Calculated properties

Within r²SCAN, Y6MoO12 [R-3] (under uniaxial strain of +1.5% in the [11-20] direction) is found to have a lowest zone-centre optic mode frequency (negative when imaginary) of 106.7 cm-1, a ⟨ε_∞⟩ of 4.455 and a direction-averaged n(0) of 2.111. ZrO2 [P42/nmc] was studied in PBEsol, where its lowest zone-centre optic mode frequency (negative when imaginary) equals 117.5 cm-1, its mean κ_lat (T = 300 K) equals 5.627 W/m-K, its basal-plane (⊥ c) lattice thermal conductivity at T = 300 K equals 6.290 W/m-K, its c-axis κ_lat at 300 K equals 4.300 W/m-K and its mean phonon thermal conductivity κ_ph at 300 K, excluding phonon-isotope scattering equals 5.647 W/m-K. In experiments on it, the thermal conductivity is 3 W/(m K) (tetragonal, ceramic, yttria-stabilised (Y-TZP)) and the thermal conductivity is 2.5 W/(m K) (tetragonal, ceramic, 293 K, Y2O3-stabilised (Y-TZP)). L12 titanium trialuminide (+1% equibiaxial strain in (001), other strain components zero) was studied in HSE03, where its lowest zone-centre optic mode frequency (negative when imaginary) equals 255.1 cm-1. W2InGaO8 [Imm2] (at 3 GPa) was studied in MACE-MPA-0 (machine-learned potential), where its lowest zone-centre optic mode frequency (negative when imaginary) equals 75.31 cm-1.